formula  space group  method  result
SnCd5S2Te4  Cm  DFT-PBEsol  cell volume 602.6 Å³; number of atoms in the cell 24; volume per atom 25.11 Å³
orthorhombic CsYZnSe3  Cmcm, no. 63  DFT-PBEsol  cell volume 700.3 Å³; number of formula units Z 4
orthorhombic Cs8Sb2Po  Immm, no. 71  r2SCAN+rVV10  cell volume (Z = 2) 1112 Å³; volume per atom 50.53 Å³
orthorhombic ordered Ge0.5Si0.5O2  Cmmm, no. 65  DFT-PBEsol  cell volume 103.4 Å³; number of atoms in the cell 12
tetragonal Zr2PdPtCu2In2  P-4m2, no. 115  DFT-HSE06  cell volume (Z = 1) 137.7 Å³
rhombohedral bismuth scandate (BiScO3)  R3c, no. 161  rSCAN  cell volume (hexagonal axes) 409.9 Å³; number of atoms in the cell 30
cubic Li5Al3Se6I2  I-43m, no. 217  r2SCAN+rVV10  cell volume (Z = 4) 1568 Å³
Ni3Fe  I4/mmm  DFT-PBE  cell volume 88.91 Å³; number of atoms in the cell 8
rhombohedral LiSr(O2)3  R-3, no. 148  DFT-PBE  cell volume (hexagonal axes, 24 atoms) 284.2 Å³; volume per atom 11.84 Å³
trigonal TaSi3C4  P3m1, no. 156  GFN1-xTB (tight binding)  cell volume (Z = 1) 95.21 Å³
rhombohedral AuAlS2  R-3m, no. 166  PET-OMat-S+D3(BJ) (machine-learned potential)  cell volume (hexagonal axes) 228.4 Å³; number of atoms in the cell 12
layered perovskite strontium pyroniobate  Cmc21, no. 36  r2SCANh  cell volume 606.8 Å³; number of formula units Z 4